Heusler InPd2Gd by PBEsol+DMFT => Sommerfeld constant 5.796 mJ/(mol K²)
Al9Mn3Si (P63/mmc) by DFT-r2SCAN => phonon entropy at 50 K 8 J/(mol K), phonon entropy at 100 K 55 J/(mol K), phonon entropy at 200 K 183 J/(mol K), phonon entropy at 298 K 290 J/(mol K), phonon entropy at 600 K 500 J/(mol K), phonon entropy at 1000 K 662 J/(mol K)
Ti2Ta2CN (P-3m1) by PBEsol+DMFT => Sommerfeld constant 12.744 mJ/(mol K²)
TlV3O12Se2 (P63) by r2SCAN+rVV10 => heat capacity at 50 K and constant volume 63 J/(mol K), heat capacity at 100 K and constant volume 140 J/(mol K), heat capacity at 200 K and constant volume 261 J/(mol K), heat capacity at 298 K and constant volume 328 J/(mol K), heat capacity at 600 K and constant volume 407 J/(mol K), heat capacity at 1000 K and constant volume 432 J/(mol K)
Ca2Mg2CuP3 (P63/mmc) by DFT-r2SCAN => heat capacity at 50 K and constant volume 32.8 J/(mol K), heat capacity at 100 K and constant volume 98.4 J/(mol K), heat capacity at 200 K and constant volume 160.8 J/(mol K), heat capacity at 298 K and constant volume 180.0 J/(mol K), heat capacity at 600 K and constant volume 194.4 J/(mol K), heat capacity at 1000 K and constant volume 197.6 J/(mol K)
SrPO3F (P21/c) by DFT-r2SCAN => heat capacity at 50 K and constant volume 24.0 J/(mol K), heat capacity at 100 K and constant volume 54.6 J/(mol K), heat capacity at 200 K and constant volume 86.4 J/(mol K), heat capacity at 298 K and constant volume 105.0 J/(mol K), heat capacity at 600 K and constant volume 132.0 J/(mol K), heat capacity at 1000 K and constant volume 142.2 J/(mol K)
Co4Sc3P4 (Immm) by DFT-r2SCAN => E above hull 34 meV atom⁻¹, cohesive energy of the solid 5.11 eV/atom, electronic DOS g(E_F) 0.37 per eV per atom, γ_band 9.6 mJ/(mol K²), calculated density 5.71 g/cm^3
Al3V2Sc4C3 (C2/c) by DFT-r2SCAN => E above hull 94 meV atom⁻¹, cohesive energy of the solid 5.49 eV/atom, electronic DOS g(E_F) 0.49 per eV per atom, γ_band 13.9 mJ/(mol K²), calculated density 3.64 g/cm^3